Simulation summary

Formula  Space group  Method  Remark  Result  observed
C$_6$H$_4$CrErNO$_6$  P2$_1$2$_1$2$_1$  r2SCAN+rVV10  -  elastic constant (C44) 15.2 GPa; elastic constant (C55) 11.9 GPa; elastic constant (C66) 17.2 GPa  -
BaAu4In  C2/m  r2SCAN meta-GGA  -  elastic constant (C11) 107 GPa; elastic constant (C12) 55.5 GPa; elastic constant (C13) 66.6 GPa; elastic constant (C22) 92.6 GPa; elastic constant (C23) 65.1 GPa; elastic constant (C33) 91.0 GPa  -
Sc3PtGa2AlGe2  Amm2  r2SCAN meta-GGA  -  elastic constant (C44) 48.4 GPa; elastic constant (C55) 87.8 GPa; elastic constant (C66) 78.0 GPa  -
KDy(C$_2$O$_4$)(SO$_4$)·H$_2$O  P2$_1$/c  r2SCAN+rVV10  -  elastic constant (C44) 45.4 GPa; elastic constant (C55) 27.4 GPa; elastic constant (C66) 31.6 GPa; elastic constant (C15) -7.1 GPa; elastic constant (C25) 4.7 GPa; elastic constant (C35) 0.3 GPa  -
PrEr$_3$S$_6$  P2$_1$/m  r2SCAN meta-GGA  -  elastic constant (C44) 41.4 GPa; elastic constant (C55) 38.4 GPa; elastic constant (C66) 28.6 GPa; elastic constant (C15) 0.6 GPa; elastic constant (C25) -1.0 GPa; elastic constant (C35) -9.9 GPa  -
MgAgAl2  Cmcm  r2SCAN meta-GGA  -  elastic constant (C44) 39.7 GPa; elastic constant (C55) 52.6 GPa; elastic constant (C66) 21.1 GPa  -
C6H4BrNO2Pb  C2/c  r2SCAN+rVV10  -  elastic constant (C46) -9.9 GPa  -
SrZrSe$_3$  Pnma  r2SCAN+rVV10  -  elastic constant (C44) 31.9 GPa; elastic constant (C55) 26.7 GPa; elastic constant (C66) 44.2 GPa  -
Ca3Fe2Si3O12  Ia-3d  r2SCAN+U  -  elastic constant (C11) 285 GPa; elastic constant (C12) 90.1 GPa; elastic constant (C44) 81.9 GPa  C11 289 GPa (andradite, garnet, single crystal, 298 K, 96 mol% andradite), C12 92 GPa (andradite, garnet, single crystal, 298 K, 96 mol% andradite), C44 85 GPa (andradite, garnet, single crystal, 298 K, 96 mol% andradite)
BiGaSe$_3$  P2$_1$/m  r2SCAN+rVV10  elastically unstable  elastic constant (C44) 7.0 GPa; elastic constant (C55) 4.2 GPa; elastic constant (C66) -3.1 GPa; elastic constant (C15) 1.0 GPa; elastic constant (C25) -2.6 GPa; elastic constant (C35) -0.2 GPa  -
Au3Zn8  C2/m  r2SCAN meta-GGA  -  elastic constant (C46) 3.4 GPa  -
C$_{13}$H$_{14}$ClN$_5$  P$\bar{1}$  r2SCAN+rVV10  -  elastic constant (C11) 29.9 GPa; elastic constant (C12) 8.1 GPa; elastic constant (C13) 10.2 GPa; elastic constant (C22) 15.5 GPa; elastic constant (C23) 9.8 GPa; elastic constant (C33) 25.9 GPa  -